Crystal; Symmetry; Case; Method; Remark; Result
Mn2IrRh2PtAl2; P-4m2; -; SevenNet-0 (machine-learned potential); -; "shear modulus (Hill average) 20.10 GPa; Young's modulus (Hill average) 58.40 GPa; elastic constant C11 258.0 GPa; elastic constant C12 155.0 GPa; elastic constant C13 205.4 GPa; elastic constant C33 214.6 GPa"
HgMn2GeO6; R3; -; PET-OMat-S (machine-learned potential); -; "shear modulus (Hill average) 44.66 GPa; Young's modulus (Hill average) 120.2 GPa; elastic constant C11 248.1 GPa; elastic constant C12 111.8 GPa; elastic constant C13 85.48 GPa; elastic constant C33 155.2 GPa"
In2Ga3P3S3; Pmm2; -; MACE-MPA-0 (machine-learned potential); -; "shear modulus (Hill average) 22.30 GPa; Young's modulus (Hill average) 57.99 GPa; Poisson's ratio (Hill average) 0.300; longitudinal speed of sound in a polycrystal 4.435 km/s; transverse speed of sound in a polycrystal 2.369 km/s; elastic Debye temperature 273.7 K"
AgZnSbO4; I-4; -; GGA-PBEsol; -; "shear modulus (Hill average) 10.83 GPa; Young's modulus (Hill average) 29.76 GPa; elastic constant C11 67.84 GPa; elastic constant C12 55.80 GPa; elastic constant C13 36.75 GPa; elastic constant C33 32.39 GPa"
WTiSiN; Pmm2; -; PET-MAD-S 1.6 (machine-learned potential); -; "shear modulus (Hill average) 127.1 GPa; Young's modulus (Hill average) 320.2 GPa; Poisson's ratio (Hill average) 0.260; longitudinal speed of sound in a polycrystal 6.628 km/s; transverse speed of sound in a polycrystal 3.774 km/s; elastic Debye temperature 534.7 K"
Hg2Zn2Se3Te; C2; -; Stillinger-Weber (force field); -; "shear modulus (Hill average) 23.89 GPa; Young's modulus (Hill average) 63.20 GPa; Poisson's ratio (Hill average) 0.323; longitudinal speed of sound in a polycrystal 3.620 km/s; transverse speed of sound in a polycrystal 1.852 km/s; elastic Debye temperature 206.6 K"
FeNiAg2; P4mm; -; PET-OMat-S (machine-learned potential); -; "shear modulus (Hill average) 38.07 GPa; Young's modulus (Hill average) 102.6 GPa; elastic constant C11 168.9 GPa; elastic constant C12 68.30 GPa; elastic constant C13 98.21 GPa; elastic constant C33 139.9 GPa"
Se2S; C2; -; BLYP+D3; -; "shear modulus (Hill average) 10.71 GPa; Young's modulus (Hill average) 26.71 GPa; Poisson's ratio (Hill average) 0.247"
PtCoAl; C2/m; -; MACE-MPA-0 (machine-learned potential); -; "shear modulus (Hill average) 62.29 GPa; Young's modulus (Hill average) 168.6 GPa; Poisson's ratio (Hill average) 0.354; longitudinal speed of sound in a polycrystal 4.861 km/s; transverse speed of sound in a polycrystal 2.313 km/s; elastic Debye temperature 326.4 K"
Hf2PdSb3; P-4m2; -; PET-OMat-S (machine-learned potential); -; "shear modulus (Hill average) 33.51 GPa; Young's modulus (Hill average) 89.93 GPa; elastic constant C11 114.8 GPa; elastic constant C12 98.09 GPa; elastic constant C13 67.18 GPa; elastic constant C33 160.2 GPa"
Ta3FeNi; Cmmm; superlattice with a 1 + 1 repeat; EAM (force field); -; "shear modulus (Hill average) 33.52 GPa; Young's modulus (Hill average) 92.99 GPa; Poisson's ratio (Hill average) 0.387; longitudinal speed of sound in a polycrystal 3.537 km/s; transverse speed of sound in a polycrystal 1.518 km/s; elastic Debye temperature 207.1 K"
Ta4Si3Ge; C2/m; -; PET-MAD-S 1.6 (machine-learned potential); -; "shear modulus (Hill average) 68.08 GPa; Young's modulus (Hill average) 178.2 GPa; Poisson's ratio (Hill average) 0.309; longitudinal speed of sound in a polycrystal 4.663 km/s; transverse speed of sound in a polycrystal 2.453 km/s; elastic Debye temperature 323.0 K"
CaAg2SnS4; I222; -; PET-OMAD-S (machine-learned potential); doubtful: it relaxed to a cell whose proportions differ from the given one's by over 8%; "shear modulus (Hill average) 7.46 GPa; Young's modulus (Hill average) 21.00 GPa; Poisson's ratio (Hill average) 0.407; longitudinal speed of sound in a polycrystal 3.200 km/s; transverse speed of sound in a polycrystal 1.266 km/s; elastic Debye temperature 151.5 K"
Zr6AuGa; Pm-3; -; SevenNet-l3i5 (machine-learned potential); -; "shear modulus (Hill average) 28.94 GPa; Young's modulus (Hill average) 79.25 GPa; elastic constant C11 158.3 GPa; elastic constant C12 72.30 GPa; elastic constant C44 22.10 GPa; Poisson's ratio (Hill average) 0.369"
LaCu3Al2; P6/mmm; -; vdW-DF-cx; -; "shear modulus (Hill average) 46.48 GPa; Young's modulus (Hill average) 120.1 GPa; elastic constant C11 136.6 GPa; elastic constant C12 71.94 GPa; elastic constant C13 64.23 GPa; elastic constant C33 201.4 GPa"
BeInAlTe4; I-4; -; MACE-MPA-0 (machine-learned potential); -; "shear modulus (Hill average) 19.58 GPa; Young's modulus (Hill average) 49.81 GPa; elastic constant C11 50.67 GPa; elastic constant C12 24.86 GPa; elastic constant C13 30.62 GPa; elastic constant C33 56.46 GPa"
CuCo4NiGa2; R-3m; -; SevenNet-l3i5 (machine-learned potential); -; "shear modulus (Hill average) 41.48 GPa; Young's modulus (Hill average) 115.6 GPa; elastic constant C11 314.6 GPa; elastic constant C12 141.2 GPa; elastic constant C13 92.38 GPa; elastic constant C33 338.2 GPa"
CdHgZn2Te2Se2; P1; -; MACE-MPA-0 (machine-learned potential); -; "shear modulus (Hill average) 17.19 GPa; Young's modulus (Hill average) 45.43 GPa; Poisson's ratio (Hill average) 0.322; longitudinal speed of sound in a polycrystal 3.311 km/s; transverse speed of sound in a polycrystal 1.698 km/s; elastic Debye temperature 182.6 K"
Mg6ZrO8; Fm-3m; -; MACE-MPA-0 (machine-learned potential); -; "shear modulus (Hill average) 85.17 GPa; Young's modulus (Hill average) 208.4 GPa; elastic constant C11 203.8 GPa; elastic constant C12 86.68 GPa; elastic constant C44 109.5 GPa; Poisson's ratio (Hill average) 0.224"
Sc3InYN5; Imm2; -; PET-OMAD-S (machine-learned potential); -; "shear modulus (Hill average) 123.7 GPa; Young's modulus (Hill average) 303.5 GPa; Poisson's ratio (Hill average) 0.226; longitudinal speed of sound in a polycrystal 7.888 km/s; transverse speed of sound in a polycrystal 4.691 km/s; elastic Debye temperature 674.2 K"
ScAuTe2; R3m; -; MACE-MPA-0 (machine-learned potential); -; "shear modulus (Hill average) 14.84 GPa; Young's modulus (Hill average) 40.56 GPa; elastic constant C11 64.89 GPa; elastic constant C12 33.25 GPa; elastic constant C13 43.71 GPa; elastic constant C33 100.2 GPa"
AuBi3O6; P2/m; -; GGA-PBEsol; -; "shear modulus (Hill average) 28.76 GPa; Young's modulus (Hill average) 77.94 GPa; Poisson's ratio (Hill average) 0.355; longitudinal speed of sound in a polycrystal 3.572 km/s; transverse speed of sound in a polycrystal 1.694 km/s; elastic Debye temperature 228.9 K"
YLiAu4; R3m; -; PET-MAD-S 1.6 (machine-learned potential); -; "shear modulus (Hill average) 29.75 GPa; Young's modulus (Hill average) 80.96 GPa; elastic constant C11 149.2 GPa; elastic constant C12 90.15 GPa; elastic constant C13 64.28 GPa; elastic constant C33 141.2 GPa"
Cd2SeTe; I-42d; -; r2SCAN meta-GGA; -; "shear modulus (Hill average) 14.74 GPa; Young's modulus (Hill average) 39.96 GPa; elastic constant C11 57.27 GPa; elastic constant C12 40.19 GPa; elastic constant C13 40.36 GPa"
TiSSe; Pnma; -; r2SCAN meta-GGA; -; "shear modulus (Hill average) 16.32 GPa; Young's modulus (Hill average) 41.22 GPa; Poisson's ratio (Hill average) 0.263; longitudinal speed of sound in a polycrystal 3.543 km/s; transverse speed of sound in a polycrystal 2.010 km/s; elastic Debye temperature 238.3 K"
V4PbSiN2; P2/m; -; PET-OMAD-S (machine-learned potential); -; "shear modulus (Hill average) 50.05 GPa; Young's modulus (Hill average) 136.6 GPa; Poisson's ratio (Hill average) 0.364; longitudinal speed of sound in a polycrystal 5.470 km/s; transverse speed of sound in a polycrystal 2.527 km/s; elastic Debye temperature 366.4 K"
Ta2NbAu6; R-3m; -; PET-MAD-S 1.6 (machine-learned potential); -; "shear modulus (Hill average) 64.59 GPa; Young's modulus (Hill average) 173.1 GPa; highest zone-centre vibration of the computed cell 192.6 cm⁻¹; energy of mixing from NbAu2 and TaAu2 in the P6/mmm structure 0.304 meV/atom; Poisson's ratio (Hill average) 0.340; longitudinal speed of sound in a polycrystal 3.890 km/s"
Co5Ir; P4/mmm; -; MACE-MPA-0 (machine-learned potential); -; "shear modulus (Hill average) 114.4 GPa; Young's modulus (Hill average) 292.7 GPa; elastic constant C11 394.4 GPa; elastic constant C12 96.48 GPa; elastic constant C13 179.8 GPa; elastic constant C33 285.3 GPa"
CoSnSi; P21/m; -; MACE-MPA-0 (machine-learned potential); -; "shear modulus (Hill average) 28.22 GPa; Young's modulus (Hill average) 75.88 GPa; Poisson's ratio (Hill average) 0.344; longitudinal speed of sound in a polycrystal 4.065 km/s; transverse speed of sound in a polycrystal 1.981 km/s; elastic Debye temperature 263.9 K"
PbHgSSe; P3m1; -; GGA-PBEsol; -; "shear modulus (Hill average) 14.99 GPa; Young's modulus (Hill average) 40.82 GPa; elastic constant C11 74.61 GPa; elastic constant C12 33.98 GPa"
YNiO2; P4/mmm; in the unit cell of LaNiO2; HSE06 hybrid DFT; doubtful; "shear modulus (Hill average) 30.35 GPa; Young's modulus (Hill average) 82.44 GPa; elastic constant C11 234.8 GPa; elastic constant C12 122.7 GPa; elastic constant C13 -4.40 GPa; elastic constant C33 205.0 GPa"
La2ZnIn; Pmm2; -; PET-MAD-S 1.6 (machine-learned potential); -; "shear modulus (Hill average) 13.92 GPa; Young's modulus (Hill average) 37.42 GPa; Poisson's ratio (Hill average) 0.345; longitudinal speed of sound in a polycrystal 2.940 km/s; transverse speed of sound in a polycrystal 1.432 km/s; elastic Debye temperature 157.7 K"